Eu3AuO6 (P-1) was studied in PBEsol+U, where its wavenumber of the highest-lying longitudinal polar phonon equals 662 cm⁻¹. Within vdW-DF2, Ba2CoAgC (P4/mmm) is found to have a minimum optical phonon frequency ω_min at the Γ point (imaginary modes negative) of 40.23 cm⁻¹. Ba2Rh3 (P-3m1) was studied in r2SCAN+rVV10, where its ω_p equals 2.69 eV, its root mean square (RMS) electron velocity on the Fermi surface equals 2.28 ×10⁵ m/s, its resistivity–mean free path product (ρλ) equals 21.6 ×10⁻¹⁶ Ω m², its lowest free-carrier plasma energy equals 1.30 eV, its Drude plasma energy (maximum over directions) equals 3.16 eV and its ρλ product along the best axis equals 15.5 ×10⁻¹⁶ Ω m². Within HSE06, B2Al2AsSb3 (Fmm2) is found to have a theoretical E_g^dir of 0.505 eV. Within SevenNet-0 (machine-learned potential), CdHg7S5Se3 (P3m1) is found to have a minimum optical phonon frequency ω_min at the Γ point (imaginary modes negative) of 11.82 cm⁻¹. Within r2SCAN, Ba2Mg12Sn7 (P-3) is found to have a B/G of 1.34, a compressional wave velocity of 4.55 km s⁻¹, a transverse sound velocity of 2.78 km s⁻¹, an average speed of sound of 3.07 km s⁻¹, a Debye temperature of 307 K and a κ_L,min of 0.63 W m-1 K-1. Within r2SCAN, Ni7Sn8 (P2/m) is found to have a resistivity–mean free path product along the worst axis of 38.9 ×10⁻¹⁶ Ω m². Within HSE06, neutral Vac_{N} (site 4 of 4) in InAl2N3 (R3) (relative to the pure elements, supercell of 24 atoms) (remark: doubtful: it includes the strain energy of another functional's geometry) is found to have a formation energy of 5.98 eV.